{"compound": "NbGeSb", "space_group": "I4/mmm, #139", "method": "DFT (r2SCAN)", "cell volume V [Å³]": 231.4, "number of atoms in the cell": 12, "volume per atom [Å³]": 19.28}